AlAs(110)/perovskite CaSnO$_3$(001) by r2SCAN+rVV10 with HSE06 band edges -> valence offset (film less substrate) 2.95 eV, conduction offset (film less substrate) 0.73 eV
CsAgO(110)/MgTe$_2$O$_5$(010) by r2SCAN+rVV10 with HSE06 band edges -> valence offset (film less substrate) 0.07 eV, conduction offset (film less substrate) -0.46 eV
Fm-3m HfO2(111) on F-43m BeSe(111)B, fit 3 by r2SCAN+rVV10 with HSE06 band edges -> valence offset (film less substrate) -1.53 eV, conduction offset (film less substrate) 0.569 eV
TiO$_2$(112) (I4$_1$/amd)/Cu$_3$VS$_4$(100) by r2SCAN+rVV10 with HSE06 band edges -> valence offset (film less substrate) -2.61 eV, conduction offset (film less substrate) -1.02 eV
PbSe(100)/NaH(100) by r2SCAN+rVV10 with HSE06 band edges -> valence offset (film less substrate) 1.14 eV
ScVO$_4$(101)/BaAu$_2$O$_4$(112) by r2SCAN+rVV10 with HSE06 band edges -> valence offset (film less substrate) -0.97 eV, conduction offset (film less substrate) 0.17 eV
TeO$_3$(11$\bar{2}$0)/cubic CdS(110) by r2SCAN+rVV10 with HSE06 band edges -> valence offset (film less substrate) -1.91 eV, conduction offset (film less substrate) -0.87 eV
cubic CdSe(100)/ZnSnAs$_2$(100), fit 3 by r2SCAN+rVV10 (remark: not checked against measurements) -> valence offset (film less substrate) -0.65 eV, conduction offset (film less substrate) 0.00 eV
P-4m2 AlGaAs2(112) [zincblende (110)] on I-42d AgInS2(110), fit 2 by HSE06 hybrid DFT (remark: not checked against measurements) -> valence offset (film less substrate) 0.68 eV, conduction offset (film less substrate) 0.99 eV
AlInAs$_2$(100) [zincblende (110)]/ZnSnP$_2$(110) by HSE06 hybrid DFT (remark: not checked against measurements) -> valence offset (film less substrate) 0.24 eV, conduction offset (film less substrate) -0.07 eV
P-4m2 AlGaAs2(112) [zincblende (110)] on R3c BiFeO3(11-20) by r2SCAN+rVV10 with HSE06 band edges -> valence offset (film less substrate) 2.08 eV, conduction offset (film less substrate) 0.45 eV
AgGaTe$_2$(110)/FeSi(110) by r2SCAN+rVV10 with HSE06 band edges -> valence offset (film less substrate) -0.0651 eV, conduction offset (film less substrate) -0.462 eV
Mg$_2$Si(110)/Si(110), fit 3 by r2SCAN+rVV10 with HSE06 band edges -> valence offset (film less substrate) 0.169 eV, conduction offset (film less substrate) -0.410 eV [experiment: Mg2Si on Si: Schottky barrier for electrons = 0.52 eV (n-type, annealed contact)]
I4/mmm Bi2O2Te(112) on P42/nmc ZrO2(001) by r2SCAN+rVV10 with HSE06 band edges -> valence offset (film less substrate) 3.77 eV, conduction offset (film less substrate) -1.72 eV
Fm-3m NaF(100) on F-43m CdSe(100), fit 2 by r2SCAN+rVV10 with HSE06 band edges -> valence offset (film less substrate) -3.60 eV, conduction offset (film less substrate) 3.85 eV
SrTiO$_3$(100)/PbSe(100) by r2SCAN+rVV10 with HSE06 band edges -> valence offset (film less substrate) -2.67 eV
tetragonal GeO$_2$(100)/CaTe(100) by r2SCAN+rVV10 with HSE06 band edges -> valence offset (film less substrate) -2.96 eV, conduction offset (film less substrate) -1.24 eV
I-42d CuGaSe2(110) on Pa-3 MgTe2(110) by r2SCAN+rVV10 with HSE06 band edges -> valence offset (film less substrate) -0.01 eV, conduction offset (film less substrate) -0.38 eV
P-3m1 Hf2N2S(01-11) on P42/nmc ZrO2(100), fit 3 by r2SCAN+rVV10 with HSE06 band edges -> valence offset (film less substrate) 3.00 eV, conduction offset (film less substrate) -0.938 eV
Li$_3$NbO$_4$(100)/cubic BN(100) by r2SCAN+rVV10 with HSE06 band edges -> valence offset (film less substrate) -2.76 eV, conduction offset (film less substrate) -3.06 eV
AlInP$_2$(100) [zincblende (110)]/BaSnO$_3$(100), fit 4 by r2SCAN+rVV10 with HSE06 band edges -> valence offset (film less substrate) 1.71 eV, conduction offset (film less substrate) 1.31 eV
R-3c Al6Ge5(10-11) on Cmc21 Si2N2O(100) by r2SCAN+rVV10 with HSE06 band edges -> valence offset (film less substrate) 3.17 eV, conduction offset (film less substrate) -2.68 eV
ZnTe(110)/cubic GeTe(100), fit 3 by r2SCAN+rVV10 with HSE06 band edges -> valence offset (film less substrate) -0.753 eV, conduction offset (film less substrate) 0.999 eV
F-43m CuCl(110) on F-43m GaP(110) by r2SCAN+rVV10 (remark: not checked against measurements) -> valence offset (film less substrate) 0.60 eV, conduction offset (film less substrate) -0.28 eV
AgGaTe$_2$(101)/RuP$_2$(010) by r2SCAN+rVV10 with HSE06 band edges -> valence offset (film less substrate) 0.66 eV, conduction offset (film less substrate) 0.68 eV
Cu$_2$ZnGeSe$_4$(101)/GaSe(0001) (P6$_3$/mmc) by r2SCAN+rVV10 with HSE06 band edges -> valence offset (film less substrate) -0.16 eV, conduction offset (film less substrate) -1.16 eV
CaO$_2$H$_2$(0001)/CaTe(100) by r2SCAN+rVV10 with HSE06 band edges -> valence offset (film less substrate) -3.07 eV, conduction offset (film less substrate) 1.05 eV
P21/m Bi2In4S9(001) on P-4m2 Ga2AsP(100) [zincblende (110)] by r2SCAN+rVV10 with HSE06 band edges -> valence offset (film less substrate) -0.99 eV
R-3m CdCN2(01-12) on P-4m2 InGaAs2(100) [zincblende (110)] by r2SCAN+rVV10 with HSE06 band edges -> valence offset (film less substrate) -1.00 eV, conduction offset (film less substrate) 2.04 eV
Pm-3m PbTiO3(100) on Cmc21 Sr2Nb2O7(010), fit 2 by r2SCAN+rVV10 with HSE06 band edges -> valence offset (film less substrate) 1.61 eV, conduction offset (film less substrate) 0.261 eV
InAs(110)/AgGaSe$_2$(101) by r2SCAN+rVV10 with HSE06 band edges -> valence offset (film less substrate) 0.48 eV, conduction offset (film less substrate) -0.62 eV
P63mc BeO(11-20) on Cmc21 Si2N2O(010) by r2SCAN+rVV10 with HSE06 band edges -> valence offset (film less substrate) -1.87 eV, conduction offset (film less substrate) 1.07 eV